Computed values

BaSrPd2Pb6 (Amm2) by DFT (PBEsol) → unit cell volume 576.5 Å³, number of atoms in the cell 20
VTl3Se2S2 (Fmm2) by r²SCAN+SOC → cell volume 910.6 Å³, number of atoms in the cell 32
CaLaAgCu (F-43m) by DFT (LDA) → unit cell volume (16 atoms) 363.9 Å³, volume per atom 22.74 Å³
RuSn2Se6 (C2/m) by r²SCAN+rVV10 → volume of the unit cell (126 atoms) 2937 Å³
Ta2HfTe6 (C2/m) by r²SCAN+D3(BJ) → unit cell volume (Z = 2) 505.0 Å³
NbRbOI4 (C2) by r²SCAN+rVV10 → conventional cell volume 475.7 Å³, number of formula units Z 2
ordered Zr0.25Ti0.75Si0.5Ge0.5 (Pm) by DFT (r2SCAN) → volume of the conventional unit cell 129.0 Å³, number of atoms in the cell 8
Pt5V3 (P4/mmm) by DFT (r2SCAN) → unit cell volume 115.1 Å³, number of atoms in the cell 8
rutile-type silicon(IV) oxide by r²SCAN+D3(BJ) → cell volume 46.39 Å³, number of formula units Z 2
hcp metallic silver by SCC-DFTB (tight binding) → cell volume V 38.59 Å³, number of atoms in the cell 2, volume per atom 19.29 Å³
Rh4TaMg3 (R-3m) by PET-MAD-S 1.6 (machine-learned potential) → volume of the unit cell (hexagonal axes, Z = 3) 359.4 Å³, volume per atom 14.98 Å³
InAu5Cu4 (P4/mmm) by DFT (r2SCAN) → unit cell volume (Z = 1) 155.4 Å³
rhombohedral barium metatitanate by DFT (PBEsol) → volume of the unit cell (hexagonal axes) 192.8 Å³, number of formula units Z 3
KNaAl2Te4 (I-4) by r²SCAN+rVV10 → unit-cell volume 541.4 Å³, number of formula units Z 2
BiY2O2 (I4/mmm) by DFT (r2SCAN) → volume of the unit cell 201.9 Å³, number of atoms in the cell 10
Ca4YSe5 (R-3m) by DFT (r2SCAN) → unit cell volume (hexagonal axes) 764.4 Å³, number of formula units Z 3
Hf2Pb3O7 (I4/mmm) by SevenNet-0 (machine-learned potential) → conventional cell volume (24 atoms) 365.2 Å³
ZnY6S5 (C2/m) by DFT (r2SCAN) → cell volume (24 atoms) 523.9 Å³, volume per atom 21.83 Å³
In3GaP2As2 (Amm2) by CAM-B3LYP → volume of the conventional unit cell 406.1 Å³, number of formula units Z 2
AlMnCs2S4 (Fddd) by r²SCAN+rVV10 → unit cell volume (64 atoms) 1905 Å³
GaLuC (P21/m) by DFT (PBEsol) → cell volume V 87.86 Å³, number of atoms in the cell 6
Ni2LaP2 (I4/mmm) by DFT (PBE) → volume of the unit cell 157.4 Å³, number of atoms in the cell 10
ordered Ta1.5Nb0.5C (P21/m) by MACE-MPA-0 (machine-learned potential) → conventional cell volume (12 atoms) 166.6 Å³
ZnMg12Ca16 (Cm) by DFT (r2SCAN) → unit cell volume (Z = 2) 1874 Å³, volume per atom 32.31 Å³